- Y$_{10}$PN [P2/m, No. 10]: PET-OMat-S (machine-learned potential) unit cell volume 344.6 Å³, number of atoms in the cell 12
- IrCaBaH$_{5}$ [P4/nmm, No. 129]: r2SCAN unit cell volume (Z = 2) 225.0 Å³
- Y3Ru2Zn4 [C2/m]: PET-OMat-S (machine-learned potential) unit cell volume 355.5 Å³, number of formula units Z 2
- K$_{4}$GeSe$_{4}$ [P$\bar{4}$2$_{1}$c, No. 114]: r2SCAN+rVV10 unit cell volume 587.2 Å³, number of atoms in the cell 18
- LiPd2H [Fd-3m]: LDA unit cell volume 459.1 Å³, number of formula units Z 8
- ScCaSb$_{2}$ [R$\bar{3}$m, No. 166]: r2SCAN+rVV10 unit cell volume (hexagonal axes, Z = 3) 340.3 Å³
- rock-salt LaP [Fm$\bar{3}$m, No. 225]: PBE unit cell volume 221.7 Å³, number of atoms in the cell 8, volume per atom 27.71 Å³
- Ta2WSi6 [C222]: PET-OMat-S (machine-learned potential) unit cell volume (18 atoms) 257.9 Å³
- Zn$_{3}$Mg$_{2}$S$_{3}$Se$_{2}$ [R3m, No. 160]: LDA unit cell volume (hexagonal axes) 640.9 Å³, number of formula units Z 3
- YV2O6 [C2]: PBE+U unit cell volume 422.3 Å³, number of formula units Z 4
- CoW$_{7}$P$_{16}$O$_{56}$ [P$\bar{1}$, No. 2]: r2SCAN+U unit cell volume (80 atoms) 1049 Å³
- Mn$_{2}$ZnF$_{6}$ [Pnnm, No. 58]: r2SCAN+U unit cell volume (Z = 2) 240.1 Å³
- In$_{2}$Zn$_{3}$O$_{6}$ [R3m, No. 160]: PBEsol unit cell volume (hexagonal axes, 33 atoms) 419.2 Å³
- Sn$_{3}$CuAu$_{2}$ [Cmc2$_{1}$, No. 36]: PET-OMAD-S (machine-learned potential) unit cell volume (Z = 4) 506.5 Å³
- RuZr$_{6}$Si$_{2}$ [P$\bar{6}$2m, No. 189]: r2SCAN unit cell volume 177.3 Å³, number of formula units Z 1
- ZnCd$_{3}$SSe$_{3}$ [R3m, No. 160]: rev-vdW-DF2 unit cell volume (hexagonal axes) 648.8 Å³, number of atoms in the cell 24, volume per atom 27.03 Å³
- La$_{2}$Cs$_{2}$AsS$_{2}$ [R$\bar{3}$m, No. 166]: optB86b-vdW unit cell volume (hexagonal axes, 42 atoms) 1578 Å³
- GaRh$_{2}$YGe [P4/nmm, No. 129]: PBEsol unit cell volume 172.2 Å³, number of atoms in the cell 10
- CdGa2I2Br2 [C2/m]: r2SCAN+rVV10 unit cell volume (14 atoms) 453.6 Å³
- Ni$_{3}$Hf [Pm$\bar{3}$m, No. 221]: optB88-vdW unit cell volume (Z = 1) 51.56 Å³
- CrK$_{2}$O$_{4}$ [Pnma, No. 62]: r2SCANh unit cell volume 460.3 Å³, number of formula units Z 4
- WZr [Cmmm, No. 65]: PBE unit cell volume (Z = 2) 74.51 Å³
- VRbN$_{2}$ [Fd$\bar{3}$m, No. 227]: HSE06 unit cell volume (Z = 8) 553.5 Å³
- PbAu$_{4}$Rb$_{2}$ [F$\bar{4}$3m, No. 216]: PBE unit cell volume 1042 Å³, number of atoms in the cell 28, volume per atom 37.23 Å³